First-principles data

At the r2SCAN shifted to the HSE06 gap level, Cs$_2$Pu$_3$O$_8$(SeO$_3$)$_2$ (P$\bar{1}$) shows a long-wavelength index of refraction of 1.87, an optical permittivity ε$_{opt}$ of 3.49, a n(589 nm) of 1.94, an optical anisotropy Δn in the long-wavelength limit of 0.098, a birefringence at 589 nm of 0.116 and a V-number of 11. At the r2SCAN+rVV10 shifted to the HSE06 gap level, Au$_2$GeS$_3$ (Cmc2$_1$) shows a long-wavelength index of refraction of 2.64, an optical permittivity ε$_{opt}$ of 6.96, a n(589 nm) of 2.91, an optical anisotropy Δn in the long-wavelength limit of 0.226, a birefringence at 589 nm of 0.219 and a direct absorption onset at α = 1 μm⁻¹ of 2.19 eV. At the r2SCAN+rVV10 shifted to the HSE06 gap level, SnGe$_2$F$_6$ (C2/c) shows a long-wavelength index of refraction of 1.77, an optical permittivity ε$_{opt}$ of 3.15, a n(589 nm) of 1.82, an optical anisotropy Δn in the long-wavelength limit of 0.035, a birefringence at 589 nm of 0.045 and a V-number of 26. At the r2SCAN+U shifted to the HSE06 gap level, Pb4CrSb3O13 (R3m) shows a long-wavelength index of refraction of 2.23, an optical permittivity ε$_{opt}$ of 4.97, a n(589 nm) of 2.32, an optical anisotropy Δn in the long-wavelength limit of 0.020, a birefringence at 589 nm of 0.017 and a direct absorption onset at α = 1 μm⁻¹ of 3.34 eV. At the r2SCAN shifted to the HSE06 gap level, LiBe$_2$AlS$_4$ (I$\bar{4}$2m) shows a long-wavelength index of refraction of 2.15, an optical permittivity ε$_{opt}$ of 4.61, a n(589 nm) of 2.21, an optical anisotropy Δn in the long-wavelength limit of 0.011, a birefringence at 589 nm of 0.013 and a V-number of 29. According to r2SCAN+rVV10 shifted to the HSE06 gap, C14H16N2O2 (P21) has a long-wavelength index of refraction of 1.71, an optical permittivity ε$_{opt}$ of 2.94, a n(589 nm) of 1.75, an optical anisotropy Δn in the long-wavelength limit of 0.197, a birefringence at 589 nm of 0.224 and a V-number of 23. At the r2SCAN+rVV10 shifted to the HSE06 gap level, CsRbSn$_2$Sb$_2$ (P3m1) shows a long-wavelength index of refraction of 3.23, an optical permittivity ε$_{opt}$ of 10.4, a n(589 nm) of 3.96, an optical anisotropy Δn in the long-wavelength limit of 0.380, a birefringence at 589 nm of 1.182 and a direct absorption onset at α = 1 μm⁻¹ of 0.86 eV. At the r2SCAN shifted to the HSE06 gap level, Rb$_2$TlZn$_2$F$_7$ (I4/mmm) shows a long-wavelength index of refraction of 1.62, an optical permittivity ε$_{opt}$ of 2.63, a n(589 nm) of 1.64, an optical anisotropy Δn in the long-wavelength limit of 0.003, a birefringence at 589 nm of 0.004 and a V-number of 48. According to r2SCAN shifted to the HSE06 gap + spin-orbit coupling, Rb$_2$KBiBr$_6$ (P2$_1$/c) has a long-wavelength index of refraction of 1.90, an optical permittivity ε$_{opt}$ of 3.59, a n(589 nm) of 1.99, an optical anisotropy Δn in the long-wavelength limit of 0.013, a birefringence at 589 nm of 0.013 and a V-number of 11. According to r2SCAN+rVV10 shifted to the HSE06 gap, Na$_2$InNpCl$_6$ (R3) has a long-wavelength index of refraction of 1.74, an optical permittivity ε$_{opt}$ of 3.04, a n(589 nm) of 1.78, an optical anisotropy Δn in the long-wavelength limit of 0.005, a birefringence at 589 nm of 0.009 and a V-number of 32. At the r2SCAN shifted to the HSE06 gap level, monoclinic YO(OH) shows a long-wavelength index of refraction of 1.83, an optical permittivity ε$_{opt}$ of 3.33, a n(589 nm) of 1.85, an optical anisotropy Δn in the long-wavelength limit of 0.049, a birefringence at 589 nm of 0.051 and a V-number of 51. Experimentally, it has a size of the birefringence of 0.01 (at 589 nm). According to r2SCAN shifted to the HSE06 gap, HfVRhAl (F-43m) has a long-wavelength index of refraction of 4.24, an optical permittivity ε$_{opt}$ of 18.0, a n(589 nm) of 5.49, a direct absorption onset at α = 1 μm⁻¹ of 1.40 eV, a calculated absorption edge offset above E$_g$ of 0.21 eV and a direct absorption onset at α = 10 μm⁻¹ of 2.12 eV. At the r2SCAN+rVV10 shifted to the HSE06 gap level, Tl$_3$USb$_3$S$_8$ (R$\bar{3}$m) shows a long-wavelength index of refraction of 3.40, an optical permittivity ε$_{opt}$ of 11.6, a n(589 nm) of 4.14, an optical anisotropy Δn in the long-wavelength limit of 0.085, a birefringence at 589 nm of 0.107 and a direct absorption onset at α = 1 μm⁻¹ of 1.30 eV. At the r2SCAN+rVV10 shifted to the HSE06 gap level, K$_2$NpPuBr$_8$ (P$\bar{1}$) shows a long-wavelength index of refraction of 1.73, an optical permittivity ε$_{opt}$ of 3.00, a n(589 nm) of 1.77, an optical anisotropy Δn in the long-wavelength limit of 0.090, a birefringence at 589 nm of 0.111 and a direct absorption onset at α = 1 μm⁻¹ of 2.84 eV. At the r2SCAN shifted to the HSE06 gap level, Na3GaH6 (Cmc21) shows a long-wavelength index of refraction of 1.62, an optical permittivity ε$_{opt}$ of 2.61, a n(589 nm) of 1.66, an optical anisotropy Δn in the long-wavelength limit of 0.027, a birefringence at 589 nm of 0.033 and a V-number of 21.